Calculated properties

compound  symmetry  functional  total magnetic moment per atom [Bohr magnetons per atom]
MgInO2  I4/mmm  r²SCAN  0.00